DFT results

Calculations on monoclinic GeSi5C6 (Cm) with GFN1-xTB (tight binding) yield a calculated VBM–CBM gap of 1.99 eV.